DFT results

* AuRhGe2S6 (space group Pc, no. 7): r²SCAN+rVV10 E_hull (compound itself excluded from the hull) 40 meV/atom
* In4SbAs3 (space group P21/m): r²SCAN+rVV10 E_hull (compound itself excluded from the hull) 79 meV/atom